Calculated properties

compound, symmetry, system, functional, remark, E_form [eV]
Al3 Mo1 N6 W2, "P3m1, No. 156", "neutral vacancy on the nitrogen sublattice (V(N)) (site 2 of 6), 48-atom cell, from the pure elements", r²SCAN, doubtful, 2.11
CuAu-ordered Ga2AsP, -, "neutral vacancy on the arsenic sublattice (V(As)), As-rich", r²SCAN, -, 3.73
Ba1 Ga6 Zn2, "P4/mmm, No. 123", "neutral hydrogen interstitial defect (H(i)), 36-atom cell, from the pure elements", r²SCAN, -, 0.52
TiTaGe, P31m, "neutral Ti vacancy, 27-atom cell, from the pure elements", r2SCAN+SOC, doubtful: it includes the strain energy of another functional's geometry, 1.33